r2SCAN+U run on nickel niobate (P321, No. 150), 300 K finished: lattice thermal conductivity within one 100 nm grain (a) = 2.7 W/(m K), lattice thermal conductivity within one 100 nm grain (b) = 2.7 W/(m K), lattice thermal conductivity within one 100 nm grain (c) = 3.8 W/(m K)
r2SCAN+rVV10 run on GeAs (R3m), at 600 K finished: lattice thermal conductivity within one 100 nm grain (a) = 11 W/(m K), lattice thermal conductivity within one 100 nm grain (b) = 11 W/(m K), lattice thermal conductivity within one 100 nm grain (c) = 0.64 W/(m K)